Computed values

PET-MAD-S 1.6 (machine-learned potential) gives Mg5AlIn (No. 12) a volume of the conventional unit cell (Z = 4) of 615.6 Å³.
PBEsol gives Nb4FeS8 (No. 216) a volume of the unit cell (Z = 4) of 962.3 Å³.
PBEsol gives SrScAgTe2Se (No. 36) a unit cell volume of 639.5 Å³ and a number of atoms in the cell of 24.
r2SCAN gives Ba2YV3O11 (No. 14) a unit cell volume of 1025 Å³, a number of formula units Z of 4 and a volume per atom of 15.08 Å³.
HSE06 predicts that HgMg3S2Se2 (Pmm2) has a unit cell volume of 201.8 Å³ and a number of formula units Z of 1.
PBEsol gives Cs3Br2I (No. 164) a unit cell volume (6 atoms) of 297.1 Å³.
AM05 predicts that CaPtAuIn (No. 160) has a conventional cell volume (hexagonal axes, Z = 3) of 256.7 Å³.
LDA+U predicts that ZnAl2TiO6 (No. 146) has a unit-cell volume (hexagonal axes) of 272.1 Å³, a number of formula units Z of 3 and a volume per atom of 9.070 Å³.
r²SCAN+rVV10 gives Gd2AlSiI2 (No. 156) a volume of the unit cell (Z = 1) of 172.4 Å³.
PBEsol gives BaSr3Mg2As2P2 (Cm) a unit-cell volume of 560.0 Å³ and a number of atoms in the cell of 20.
HSE06 predicts that Pr2(CN2)NBr (No. 65) has a conventional cell volume of 511.0 Å³ and a number of atoms in the cell of 28.
PET-OMat-S (machine-learned potential) gives IrCuAl2 (P4mm) a volume of the conventional unit cell of 56.42 Å³ and a number of formula units Z of 1.
r2SCAN predicts that Heusler LuCu2In (No. 225) has a unit cell volume of 274.6 Å³, a number of atoms in the cell of 16 and a volume per atom of 17.16 Å³.
LDA gives Mg2RhIrIn2 (No. 134) a conventional cell volume (Z = 2) of 234.1 Å³.
SCAN+rVV10 predicts that HfSnTaSe6 (No. 146) has a unit-cell volume (hexagonal axes, 27 atoms) of 686.2 Å³ and a volume per atom of 25.42 Å³.
r2SCAN gives PbSrTi2O6 (No. 225) a volume of the conventional unit cell (Z = 4) of 482.5 Å³.